Calculated properties

Compound & Space group & Functional & Result \\
\hline
CsTlHfO$_3$ & I4mm & HSE & volume of the conventional unit cell (12 atoms) 277.3 Å³ \\
FrRbK$_2$Br$_2$Cl$_2$ & P2/m & r²SCAN & volume of the conventional unit cell (8 atoms) 308.3 Å³ \\
Li$_3$Zn & P-6m2 & optB86b-vdW & volume of the conventional unit cell 69.62 Å³; number of formula units Z 1 \\
gallium antimonide & - & GGA-PBE & volume of the conventional unit cell (8 atoms) 240.4 Å³ \\
InGa2Al2P5 & R3m & GGA-PBEsol & volume of the conventional unit cell (hexagonal axes) 637.8 Å³; number of atoms in the cell 30 \\
La4Al3GaO12 & P-1 & r²SCAN & volume of the conventional unit cell 222.6 Å³; number of atoms in the cell 20 \\
SrHg & Pm-3m & r²SCAN+D3(BJ) & volume of the conventional unit cell (2 atoms) 61.62 Å³ \\
YbB4 & P4/mbm & r²SCAN & volume of the conventional unit cell (20 atoms) 201.0 Å³ \\
MnCoP$_2$ & Pmc2$_1$ & r²SCAN & volume of the conventional unit cell 93.44 Å³; number of atoms in the cell 8 \\
Sn4CO & P2/m & HSE & volume of the conventional unit cell (Z = 1) 118.8 Å³; volume per atom 19.80 Å³ \\
CaMgPt & Pnma & r²SCAN & volume of the conventional unit cell (12 atoms) 259.6 Å³ \\
LiCaAl & Pnma & r²SCAN & volume of the conventional unit cell 275.0 Å³; number of atoms in the cell 12; volume per atom 22.92 Å³ \\
ScO$_3$ & Cmcm & SG4 & volume of the conventional unit cell (16 atoms) 155.3 Å³ \\
CaMg$_2$CdTe$_2$Se$_2$ & I4/mmm & HSE & volume of the conventional unit cell 408.5 Å³; number of formula units Z 2 \\
NiCu$_2$ & Fm-3m & LAK & volume of the conventional unit cell (Z = 4) 169.8 Å³ \\
Ba$_2$SrAg & P4mm & GGA-PBEsol & volume of the conventional unit cell 170.5 Å³; number of formula units Z 1; volume per atom 42.62 Å³ \\
AgAlTi$_2$O$_6$ & Immm & r²SCAN & volume of the conventional unit cell (Z = 4) 542.4 Å³ \\
CaSeS & Cc & MACE-MPA-0 (machine-learned potential) & volume of the conventional unit cell (12 atoms) 297.1 Å³ \\
calcium gallate & P2$_1$ & r²SCAN & volume of the conventional unit cell 377.4 Å³; number of atoms in the cell 28 \\
Ba$_2$SrTi$_3$O$_9$ & Cmm2 & r²SCAN & volume of the conventional unit cell 378.3 Å³; number of atoms in the cell 30; volume per atom 12.61 Å³ \\
LiAg$_3$Cu$_2$P$_2$S$_8$ & C2 & PET-OMat-S+D3(BJ) (machine-learned potential) & volume of the conventional unit cell 602.3 Å³; number of formula units Z 2; volume per atom 18.82 Å³ \\
Ba$_3$Ga$_2$Ge$_2$ & Immm & GGA-PBEsol & volume of the conventional unit cell 424.5 Å³; number of atoms in the cell 14 \\
Al$_2$In$_2$AsSb$_3$ & Cmm2 & GGA-PBEsol & volume of the conventional unit cell 480.5 Å³; number of formula units Z 2 \\
BaBe2As2 & I4/mmm & r²SCAN & volume of the conventional unit cell (Z = 2) 198.1 Å³ \\